[r²SCAN] BaCuSi2O6 (P4/mmm): density ρ = 4.13 g/cc, formation energy ΔE_cp relative to the most competing phases = 23 meV atom⁻¹, cohesive energy = 5.90 eV per atom
[r²SCAN+rVV10] BaCu2SnTe4 (Ama2): density ρ = 5.88 g/cc, formation energy ΔE_cp relative to the most competing phases = 23 meV atom⁻¹, cohesive energy = 3.63 eV per atom
[r²SCAN] PaRu3B2 (P6/mmm): density ρ = 11.81 g/cc, cohesive energy = 6.87 eV per atom, Fermi-level density of states = 0.682 per eV per atom
[r²SCAN+rVV10] 1T-FeCl2 (P-3m1): density ρ = 3.33 g/cc, formation energy ΔE_cp relative to the most competing phases = -96 meV atom⁻¹, cohesive energy = 3.66 eV per atom; vs experiment: FeCl2 (R-3m): cohesive energy = 3.47 eV per atom (heats of formation); FeCl2 (lawrencite, R-3m): density = 3.212 g/cm³ (298 K, X-ray diffraction)
[r²SCAN] C3N (R-3m): density ρ = 2.39 g/cc, formation energy ΔE_cp relative to the most competing phases = 241 meV atom⁻¹, cohesive energy = 6.67 eV per atom, Fermi-level density of states = 0.028 per eV per atom
[r²SCAN] Al(N3)3 (R32): density ρ = 1.82 g/cc, formation energy ΔE_cp relative to the most competing phases = 599 meV atom⁻¹, cohesive energy = 4.41 eV per atom
[r²SCAN] KLa5Bi2Se6 (C2): density ρ = 6.48 g/cc, cohesive energy = 4.79 eV per atom
[r²SCAN+rVV10] Tl2Sn2Te3 (C2/m): density ρ = 7.24 g/cc, formation energy ΔE_cp relative to the most competing phases = 37 meV atom⁻¹, cohesive energy = 3.01 eV per atom
[r²SCAN] Cs2NaP7 (P1): density ρ = 2.73 g/cc, formation energy ΔE_cp relative to the most competing phases = 37 meV atom⁻¹, cohesive energy = 3.10 eV per atom
[r²SCAN+rVV10] CsCd4Sb3 (R-3m): density ρ = 6.04 g/cc, formation energy ΔE_cp relative to the most competing phases = 23 meV atom⁻¹, cohesive energy = 2.07 eV per atom, Fermi-level density of states = 0.03 per eV per atom
[r²SCAN] MAX-phase V2GeC: density ρ = 6.60 g/cc, formation energy ΔE_cp relative to the most competing phases = -34 meV atom⁻¹, cohesive energy = 5.75 eV per atom, Fermi-level density of states = 0.62 per eV per atom; vs experiment: density = 6.49 g/cm³ (theoretical density from lattice parameters)
[r²SCAN+U] Ba10LaVO13 (P4mm): density ρ = 6.05 g/cc, formation energy ΔE_cp relative to the most competing phases = 6 meV atom⁻¹
[r²SCAN+rVV10] LiY2Ni2 (P4/mbm): density ρ = 5.13 g/cc, formation energy ΔE_cp relative to the most competing phases = 80 meV atom⁻¹, cohesive energy = 4.24 eV per atom, Fermi-level density of states = 0.59 per eV per atom
[r²SCAN] Li3LaSb2 (P-3m1): density ρ = 4.80 g/cc, formation energy ΔE_cp relative to the most competing phases = -29 meV atom⁻¹, cohesive energy = 3.33 eV per atom
[PBEsol] KBa2Ge2Cl (Cmmm): density ρ = 4.12 g/cc, Fermi-level density of states = 0.22 per eV per atom
[rev-vdW-DF2] NaErS2 (R-3m): density ρ = 4.82 g/cc, formation energy ΔE_cp relative to the most competing phases = -138 meV atom⁻¹
[r²SCAN+rVV10] ScAlSb2O6 (P21/c): density ρ = 5.88 g/cc, formation energy ΔE_cp relative to the most competing phases = 212 meV atom⁻¹, cohesive energy = 5.40 eV per atom
[r²SCAN+rVV10] ZnF2 (P-3m1): density ρ = 4.86 g/cc, formation energy ΔE_cp relative to the most competing phases = 101 meV atom⁻¹, cohesive energy = 3.67 eV per atom; vs experiment: ZnF2 (P42/mnm): density = 5 g/cm³ (298 K), cohesive energy = 3.63 eV per atom (heats of formation)
[r²SCAN+rVV10] Cs2Zn3SnAs4 (Ibam): density ρ = 5.48 g/cc, formation energy ΔE_cp relative to the most competing phases = -22 meV atom⁻¹, cohesive energy = 2.70 eV per atom
[r²SCAN] Cs2NbOBr5 (P4/nmm): density ρ = 4.10 g/cc, formation energy ΔE_cp relative to the most competing phases = -9 meV atom⁻¹, cohesive energy = 3.73 eV per atom
[r²SCAN] PdGe2Te2Se2 (R-3m): density ρ = 6.24 g/cc, formation energy ΔE_cp relative to the most competing phases = 50 meV atom⁻¹, cohesive energy = 3.30 eV per atom, Fermi-level density of states = 0.16 per eV per atom
[r²SCAN] NaYbS2 (R-3m): density ρ = 4.91 g/cc, cohesive energy = 4.16 eV per atom, Fermi-level density of states = 0.49 per eV per atom
[r²SCAN] KCu3S3 (P-6m2): density ρ = 4.07 g/cc, formation energy ΔE_cp relative to the most competing phases = 81 meV atom⁻¹, cohesive energy = 3.56 eV per atom, Fermi-level density of states = 0.78 per eV per atom
[r²SCAN+rVV10] BiAsO3 (Cc): density ρ = 6.89 g/cc, formation energy ΔE_cp relative to the most competing phases = 47 meV atom⁻¹, cohesive energy = 4.18 eV per atom
[r²SCAN+rVV10] Ra4AcSbPo4 (I4/mmm): density ρ = 7.37 g/cc, cohesive energy = 3.96 eV per atom
[r²SCAN] double perovskite Sr2ScSbO6 (P21/c): density ρ = 5.58 g/cc, formation energy ΔE_cp relative to the most competing phases = -106 meV atom⁻¹, cohesive energy = 5.69 eV per atom; vs experiment: Sr2ScSbO6 (tetragonal): density = 5.49 g/cm³
[r²SCAN] Ca2AgReO6 (P21/c): density ρ = 6.09 g/cc, cohesive energy = 5.38 eV per atom
[r²SCAN+U] Mn2CrO4 (Imma): density ρ = 4.89 g/cc, formation energy ΔE_cp relative to the most competing phases = 23 meV atom⁻¹
[PBE] Zr4Ru4Ir3As6 (I4/mmm): density ρ = 10.75 g/cc, cohesive energy = 6.02 eV per atom, Fermi-level density of states = 0.44 per eV per atom
[r²SCAN] Zr5AlPb3 (P63/mcm): density ρ = 9.15 g/cc, formation energy ΔE_cp relative to the most competing phases = -35 meV atom⁻¹, cohesive energy = 4.95 eV per atom, Fermi-level density of states = 0.63 per eV per atom
[r²SCAN] ZrRuAs (P-62m): density ρ = 9.02 g/cc, formation energy ΔE_cp relative to the most competing phases = 7 meV atom⁻¹, cohesive energy = 5.90 eV per atom, Fermi-level density of states = 0.79 per eV per atom
[r²SCAN] LiCoAs (P4/nmm): density ρ = 5.56 g/cc, Fermi-level density of states = 0.62 per eV per atom